{"formula": "Ruddlesden–Popper SRO327", "sg": "I4/mmm", "xc": "r2SCAN meta-GGA", "unit cell volume (24 atoms) [Å³]": 315.1, "volume per atom [Å³]": 13.13}
{"formula": "HfZrO4", "sg": "R-3m", "xc": "r2SCAN meta-GGA", "conventional cell volume (hexagonal axes) [Å³]": 389.3, "number of atoms in the cell": 36}
{"formula": "cubic silver tantalate", "xc": "r2SCAN meta-GGA", "unit-cell volume (5 atoms) [Å³]": 62.04, "volume per atom [Å³]": 12.41}
{"formula": "MgZn3Te4", "sg": "I-42m", "xc": "r²SCAN+rVV10", "unit-cell volume [Å³]": 470.4, "number of atoms in the cell": 16}
{"formula": "tetragonal ordered Nb2Ga0.5Al0.5", "sg": "P4/mcc", "xc": "r2SCAN meta-GGA", "cell volume V [Å³]": 206.5, "number of atoms in the cell": 12}
{"formula": "ZnAlPS", "sg": "R3m", "xc": "DFT (PBEsol)", "conventional cell volume (hexagonal axes, Z = 3) [Å³]": 238.0, "volume per atom [Å³]": 19.83}
{"formula": "MgCdSnGeO6", "sg": "R3", "xc": "RPBE", "unit cell volume (hexagonal axes) [Å³]": 364.7, "number of atoms in the cell": 30, "volume per atom [Å³]": 12.16}
{"formula": "hexagonal ZrPdSn", "sg": "P63/mmc", "xc": "DFT (PBEsol)", "cell volume V [Å³]": 112.5, "number of formula units Z": 2}
{"formula": "Be2B2O5", "sg": "P21", "xc": "HSEsol", "unit cell volume (18 atoms) [Å³]": 125.1}
{"formula": "monoclinic ordered Ga1.5Al0.5O3", "sg": "Cm", "xc": "SevenNet-0 (machine-learned potential)", "unit cell volume (20 atoms) [Å³]": 211.2, "volume per atom [Å³]": 10.56}
{"formula": "LaAuO2", "sg": "R-3m", "xc": "MACE-MPA-0 (machine-learned potential)", "unit cell volume (hexagonal axes) [Å³]": 235.3, "number of formula units Z": 3}
{"formula": "beta-tin elemental silicon", "sg": "I41/amd", "xc": "PET-OMAD-S (machine-learned potential)", "cell volume V (4 atoms) [Å³]": 60.18, "volume per atom [Å³]": 15.04}
{"formula": "cubic ZrAu2Al", "sg": "Fm-3m", "xc": "EAM (force field)", "cell volume V [Å³]": 310.6, "number of formula units Z": 4, "volume per atom [Å³]": 19.41}
{"formula": "β-Li3PO4", "sg": "Pmn21", "xc": "r²SCAN+rVV10", "cell volume V (16 atoms) [Å³]": 151.5, "volume per atom [Å³]": 9.470}
{"formula": "LaEuMn2O6", "sg": "P4/mmm", "xc": "DFT (PBEsol)", "unit cell volume [Å³]": 111.2, "number of formula units Z": 1}
{"formula": "hexagonal CaRuAs", "sg": "P-6m2", "xc": "r2SCAN meta-GGA", "volume of the conventional unit cell [Å³]": 63.78, "number of formula units Z": 1}
{"formula": "monoclinic Sr2IrZn", "sg": "P21/m", "xc": "DFT (PBEsol)", "unit cell volume (Z = 2) [Å³]": 214.2, "volume per atom [Å³]": 26.77}
{"formula": "rhombohedral AlBiFe2O6", "sg": "R3", "xc": "DFT (PBEsol)", "unit cell volume (hexagonal axes) [Å³]": 315.7, "number of formula units Z": 3}
{"formula": "orthorhombic V6Cr5Co", "sg": "Immm", "xc": "r2SCAN meta-GGA", "volume of the conventional unit cell (24 atoms) [Å³]": 299.5}
{"formula": "orthorhombic Ge3Si2C3", "sg": "Fmm2", "xc": "HSE12+SOC", "conventional cell volume [Å³]": 423.4, "number of formula units Z": 4}
{"formula": "orthorhombic ordered Cs0.5Li0.5I", "sg": "Immm", "xc": "r2SCAN meta-GGA", "cell volume V (16 atoms) [Å³]": 688.0}
{"formula": "monoclinic CoNi3Si4", "sg": "P21/m", "xc": "r²SCAN-L", "unit cell volume (16 atoms) [Å³]": 192.0}
{"formula": "Pb2NiWO6", "sg": "I4/m", "xc": "DFT (PBE)", "cell volume (Z = 2) [Å³]": 257.3}
{"formula": "alpha′-CoFe", "xc": "DFT (PBEsol)", "conventional cell volume (2 atoms) [Å³]": 22.19}
{"formula": "orthorhombic indium antimony telluride", "sg": "Immm", "xc": "DFT (PBEsol)", "cell volume V (12 atoms) [Å³]": 341.7}
{"formula": "orthorhombic Ga3AlSb4", "sg": "Amm2", "xc": "r2SCAN meta-GGA", "volume of the unit cell [Å³]": 464.4, "number of formula units Z": 2, "volume per atom [Å³]": 29.02}
{"formula": "Pt", "sg": "Fm-3m", "xc": "rSCAN", "volume of the unit cell [Å³]": 61.46, "number of atoms in the cell": 4}
{"formula": "triclinic Cu2ZnGeTeSe3", "sg": "P1", "xc": "r2SCAN meta-GGA", "unit cell volume [Å³]": 184.7, "number of formula units Z": 1}
{"formula": "AlZrMoS5", "sg": "R3m", "xc": "r²SCAN+rVV10", "unit cell volume (hexagonal axes, 192 atoms) [Å³]": 3754}
{"formula": "Mg4As2Te", "sg": "R-3m", "xc": "r²SCAN+rVV10", "cell volume V (hexagonal axes) [Å³]": 471.4, "number of formula units Z": 3, "volume per atom [Å³]": 22.45}
{"formula": "monoclinic InAlBAs3", "sg": "Pm", "xc": "HSE06 hybrid DFT", "cell volume [Å³]": 253.4, "number of formula units Z": 2}
{"formula": "high-temperature Ru2Ge3", "xc": "DFT-LDA", "unit-cell volume (20 atoms) [Å³]": 296.1, "volume per atom [Å³]": 14.80}